| formula | symmetry | system | method | remark | result |
|---|---|---|---|---|---|
| Cu2Cr3NbS8 | Pmna | - | DFT (r2SCAN) | - | average partial charge on copper by Bader partitioning 0.62 e; average partial charge on chromium by Bader partitioning 1.39 e; average partial charge on niobium by Bader partitioning 2.05 e; average partial charge on sulfur by Bader partitioning -0.93 e |
| 4H-carborundum | P63mc | point defect Cd_C, site 2b at 1/3 2/3 0.44 | hybrid DFT (HSE06) | further charges may be stable | emission FWHM at room temperature for electron capture in charge state +2 0.34 eV |
| Ag2AlBSe4 | I-4 | Ag vacancy, site 2c at 0 0.5 0.25, in the growth that favours it most | r²SCAN with HSE06 band edges | - | formation energy ΔE_f with the Fermi level at the center of the bandgap -0.19 eV |
| HgMgS2 | Pna21 | - | DFT (r2SCAN) | - | B/G 3.37; longitudinal acoustic velocity 4.07 km s⁻¹; shear sound velocity 1.88 km s⁻¹; average sound velocity 2.12 km s⁻¹; Debye characteristic temperature 218 K; amorphous limit of the lattice thermal conductivity 0.52 W/(m·K) |
| Al2SrZn2 | I4/mmm | - | DFT (r2SCAN) | - | average interband ε₂ between 800 and 2500 nm 17 |
| MnPtS4 | C2/m | - | r²SCAN+rVV10 | - | largest sphere-integrated spin magnetic moment 3.03 μB |
| monolayer TeO2 stacked on monolayer Bi2Se3 | - | - | r²SCAN+rVV10 | - | E_bind 13.89 meV/Å^2; separation between the two sheets 3.069 Å; dipole-induced potential step at the interface -0.069 eV |
| As2BaCuO7 | P21/c | - | Boltzmann equation in r²SCAN+U | - | coherence fraction κ_C/κ_L at room temperature (r2SCAN+U, BTE) 20.00 %; mean fractional linewidth ⟨Γ/ω⟩ at room temperature from the r2SCAN+U phonon Boltzmann equation 2.40 % |